## MgCa4Te3S2 (Imm2)
HISS results
unit-cell volume (20 atoms): 552.6 Å³

## Li2O (Fm-3m)
rigid-ion Morse (force field) results
unit-cell volume: 98.83 Å³
number of formula units Z: 4
volume per atom: 8.236 Å³

## Sn2STe (P4/mmm)
PBE+U results
unit-cell volume: 116.8 Å³
number of formula units Z: 1
volume per atom: 29.21 Å³

## Al2Cu3AgNi (Cm)
HSE06 results
unit-cell volume (14 atoms): 183.7 Å³

## TiW2HfO8 (P2/m)
r2SCAN results
unit-cell volume: 136.9 Å³
number of formula units Z: 1

## Hf2CaPbO6 (I-42m)
MACE-MPA-0 (machine-learned potential) results
unit-cell volume: 273.1 Å³
number of atoms in the cell: 20

## Si9C7 (R3m)
r2SCAN+rVV10 results
unit-cell volume (hexagonal axes, Z = 3): 548.2 Å³
volume per atom: 11.42 Å³

## Ag2Mg2Li (Cmcm)
r2SCAN results
unit-cell volume (20 atoms): 356.4 Å³

## HfSiO4 (P2)
MACE-MPA-0 (machine-learned potential) results
unit-cell volume: 336.6 Å³
number of formula units Z: 3

## AgAl3 (Pm-3m)
PBE results
unit-cell volume (4 atoms): 67.67 Å³

## Ni2RhNb (P4/mmm)
HSE06 results
unit-cell volume: 51.01 Å³
number of atoms in the cell: 4

## BSeF (Amm2)
PBEsol+D3(BJ) results
unit-cell volume: 111.6 Å³
number of atoms in the cell: 6

## In2NaAgS4 (I-42m)
r2SCAN results
unit-cell volume (Z = 2): 406.8 Å³
volume per atom: 25.43 Å³

## Ti3Sb2S8 (R-3m)
HSE06+D3 results
unit-cell volume (hexagonal axes, 39 atoms): 852.9 Å³
volume per atom: 21.87 Å³

## Pt2PdLi6 (P6/mmm)
r2SCAN+rVV10 results
unit-cell volume: 120.0 Å³
number of atoms in the cell: 9

## Sc2Y2Si2N (I4/mmm)
r2SCAN+SOC results
unit-cell volume: 276.5 Å³
number of formula units Z: 2